Computed values

We ran r2SCAN meta-GGA on La2Ge3Si in Imm2 (remark: metallic, and in good metals electrons carry most of the heat) and found that its K/G is 3.76, its longitudinal wave speed cL is 3.95 km s⁻¹, its sound velocity vT (shear mode) is 1.75 km s⁻¹, its mean sound velocity vm is 1.97 km s⁻¹, its Debye temperature TD is 205 K and its minimum lattice thermal conductivity is 0.50 W/m-K. When Ca3Y3ScSe8 in R-3m is calculated with r2SCAN+rVV10 (remark: metallic, and in good metals electrons carry most of the heat), the K/G is 1.55, the longitudinal wave speed cL is 4.94 km s⁻¹, the sound velocity vT (shear mode) is 2.91 km s⁻¹, the mean sound velocity vm is 3.23 km s⁻¹, the Debye temperature TD is 326 K and the minimum lattice thermal conductivity is 0.69 W/m-K. We ran r2SCAN meta-GGA on MgPt5Ge in P4/mmm (remark: metallic, and in good metals electrons carry most of the heat) and found that its K/G is 2.56, its longitudinal wave speed cL is 4.36 km s⁻¹, its sound velocity vT (shear mode) is 2.21 km s⁻¹, its mean sound velocity vm is 2.48 km s⁻¹, its Debye temperature TD is 294 K and its minimum lattice thermal conductivity is 0.78 W/m-K. We ran r2SCAN meta-GGA on Ca2GaRuO6 in P21/c and found that its K/G is 2.06, its longitudinal wave speed cL is 7.62 km s⁻¹, its sound velocity vT (shear mode) is 4.13 km s⁻¹, its mean sound velocity vm is 4.61 km s⁻¹, its Debye temperature TD is 615 K and its minimum lattice thermal conductivity is 1.8 W/m-K. We ran r2SCAN+rVV10 on Ba8CuAu3 in R-3m (remark: metallic, and in good metals electrons carry most of the heat) and found that its K/G is 2.06, its longitudinal wave speed cL is 2.01 km s⁻¹, its sound velocity vT (shear mode) is 1.09 km s⁻¹, its mean sound velocity vm is 1.22 km s⁻¹, its Debye temperature TD is 100 K and its minimum lattice thermal conductivity is 0.18 W/m-K. We ran r2SCAN+rVV10 on CoTeSe in P3m1 (remark: metallic, and in good metals electrons carry most of the heat) and found that its K/G is 2.37, its longitudinal wave speed cL is 3.52 km s⁻¹, its sound velocity vT (shear mode) is 1.83 km s⁻¹, its mean sound velocity vm is 2.05 km s⁻¹, its Debye temperature TD is 224 K and its minimum lattice thermal conductivity is 0.54 W/m-K. When ErW(CN)8·4H2O in P4/nmm is calculated with r2SCAN+rVV10, the K/G is 2.28, the longitudinal wave speed cL is 4.90 km s⁻¹, the sound velocity vT (shear mode) is 2.58 km s⁻¹, the mean sound velocity vm is 2.88 km s⁻¹, the Debye temperature TD is 358 K and the minimum lattice thermal conductivity is 0.97 W/m-K. When Ca3Au in Pnma is calculated with r2SCAN meta-GGA (remark: metallic, and in good metals electrons carry most of the heat), the K/G is 2.61, the longitudinal wave speed cL is 3.21 km s⁻¹, the sound velocity vT (shear mode) is 1.61 km s⁻¹, the mean sound velocity vm is 1.81 km s⁻¹, the Debye temperature TD is 168 K and the minimum lattice thermal conductivity is 0.35 W/m-K. We ran r2SCAN meta-GGA on Y3MnInS7 in P63 and found that its K/G is 1.68, its longitudinal wave speed cL is 4.88 km s⁻¹, its sound velocity vT (shear mode) is 2.81 km s⁻¹, its mean sound velocity vm is 3.12 km s⁻¹, its Debye temperature TD is 333 K and its minimum lattice thermal conductivity is 0.75 W/m-K. When Ba3Al10GeO20 in C2/m is calculated with r2SCAN meta-GGA, the K/G is 1.86, the longitudinal wave speed cL is 7.40 km s⁻¹, the sound velocity vT (shear mode) is 4.14 km s⁻¹, the mean sound velocity vm is 4.61 km s⁻¹, the Debye temperature TD is 595 K and the minimum lattice thermal conductivity is 1.6 W/m-K. When La2Au5Al8Si2 in Cmmm is calculated with r2SCAN meta-GGA (remark: metallic, and in good metals electrons carry most of the heat), the K/G is 2.17, the longitudinal wave speed cL is 4.79 km s⁻¹, the sound velocity vT (shear mode) is 2.56 km s⁻¹, the mean sound velocity vm is 2.86 km s⁻¹, the Debye temperature TD is 316 K and the minimum lattice thermal conductivity is 0.76 W/m-K. We ran r2SCAN meta-GGA on Hf2Mn3Ir in R-3m (remark: metallic, and in good metals electrons carry most of the heat) and found that its K/G is 1.57, its longitudinal wave speed cL is 4.56 km s⁻¹, its sound velocity vT (shear mode) is 2.68 km s⁻¹, its mean sound velocity vm is 2.97 km s⁻¹, its Debye temperature TD is 351 K and its minimum lattice thermal conductivity is 0.87 W/m-K. We ran r2SCAN meta-GGA on Ga2SiSe in I-42d and found that its K/G is 1.68, its longitudinal wave speed cL is 5.09 km s⁻¹, its sound velocity vT (shear mode) is 2.93 km s⁻¹, its mean sound velocity vm is 3.25 km s⁻¹, its Debye temperature TD is 340 K and its minimum lattice thermal conductivity is 0.75 W/m-K. When double perovskite LiLa2ReO6 is calculated with r2SCAN meta-GGA, the K/G is 2.08, the longitudinal wave speed cL is 4.81 km s⁻¹, the sound velocity vT (shear mode) is 2.61 km s⁻¹, the mean sound velocity vm is 2.91 km s⁻¹, the Debye temperature TD is 373 K and the minimum lattice thermal conductivity is 1.0 W/m-K. We ran r2SCAN meta-GGA on Ca(SCN)2 in C2/c and found that its K/G is 1.72, its longitudinal wave speed cL is 5.19 km s⁻¹, its sound velocity vT (shear mode) is 2.97 km s⁻¹, its mean sound velocity vm is 3.30 km s⁻¹, its Debye temperature TD is 380 K and its minimum lattice thermal conductivity is 0.93 W/m-K. When C14H10Li2O6 in P21/c is calculated with r2SCAN+rVV10, the K/G is 2.79, the longitudinal wave speed cL is 4.64 km s⁻¹, the sound velocity vT (shear mode) is 2.28 km s⁻¹, the mean sound velocity vm is 2.56 km s⁻¹, the Debye temperature TD is 364 K and the minimum lattice thermal conductivity is 1.2 W/m-K. When BaCu9Si4 in I4/mcm is calculated with r2SCAN meta-GGA (remark: metallic, and in good metals electrons carry most of the heat), the K/G is 1.70, the longitudinal wave speed cL is 5.74 km s⁻¹, the sound velocity vT (shear mode) is 3.30 km s⁻¹, the mean sound velocity vm is 3.66 km s⁻¹, the Debye temperature TD is 454 K and the minimum lattice thermal conductivity is 1.2 W/m-K. We ran r2SCAN meta-GGA on Cr2RhPt9 in P4/mmm (remark: metallic, and in good metals electrons carry most of the heat) and found that its K/G is 2.76, its longitudinal wave speed cL is 4.45 km s⁻¹, its sound velocity vT (shear mode) is 2.20 km s⁻¹, its mean sound velocity vm is 2.47 km s⁻¹, its Debye temperature TD is 299 K and its minimum lattice thermal conductivity is 0.81 W/m-K. When ThCr2Si2-type PrCo2P2 is calculated with r2SCAN meta-GGA (remark: metallic, and in good metals electrons carry most of the heat), the K/G is 1.69, the longitudinal wave speed cL is 5.38 km s⁻¹, the sound velocity vT (shear mode) is 3.09 km s⁻¹, the mean sound velocity vm is 3.43 km s⁻¹, the Debye temperature TD is 411 K and the minimum lattice thermal conductivity is 1.0 W/m-K. We ran r2SCAN meta-GGA on Ti10Ge7 in P-31m (remark: metallic, and in good metals electrons carry most of the heat) and found that its K/G is 1.57, its longitudinal wave speed cL is 6.52 km s⁻¹, its sound velocity vT (shear mode) is 3.82 km s⁻¹, its mean sound velocity vm is 4.24 km s⁻¹, its Debye temperature TD is 501 K and its minimum lattice thermal conductivity is 1.2 W/m-K. When BaCdPF in P4/nmm is calculated with r2SCAN meta-GGA, the K/G is 1.81, the longitudinal wave speed cL is 4.07 km s⁻¹, the sound velocity vT (shear mode) is 2.30 km s⁻¹, the mean sound velocity vm is 2.56 km s⁻¹, the Debye temperature TD is 270 K and the minimum lattice thermal conductivity is 0.61 W/m-K. We ran r2SCAN meta-GGA on Ba2TaO5 in Pnma and found that its K/G is 1.96, its longitudinal wave speed cL is 4.47 km s⁻¹, its sound velocity vT (shear mode) is 2.46 km s⁻¹, its mean sound velocity vm is 2.74 km s⁻¹, its Debye temperature TD is 324 K and its minimum lattice thermal conductivity is 0.82 W/m-K. We ran r2SCAN meta-GGA on La3MnAlS7 in P63 and found that its K/G is 2.00, its longitudinal wave speed cL is 4.83 km s⁻¹, its sound velocity vT (shear mode) is 2.65 km s⁻¹, its mean sound velocity vm is 2.95 km s⁻¹, its Debye temperature TD is 309 K and its minimum lattice thermal conductivity is 0.70 W/m-K. We ran r2SCAN+U on Na3VP3O9N in P213 and found that its K/G is 2.13, its longitudinal wave speed cL is 5.70 km s⁻¹, its sound velocity vT (shear mode) is 3.06 km s⁻¹, its mean sound velocity vm is 3.42 km s⁻¹, its Debye temperature TD is 441 K and its minimum lattice thermal conductivity is 1.2 W/m-K.